{"compound": "Sc3InY2O6", "space_group": "C2/m", "method": "HISS", "volume [Å³ per atom]": 16}
{"compound": "BeLi2Cl4", "space_group": "Pnma", "method": "r2SCAN", "volume [Å³ per atom]": 19}
{"compound": "Sn7Ge", "space_group": "Cm", "method": "PBEsol", "volume [Å³ per atom]": 33}
{"compound": "GaAu2Ti", "space_group": "P6_3/mmc", "method": "PBEsol", "volume [Å³ per atom]": 17}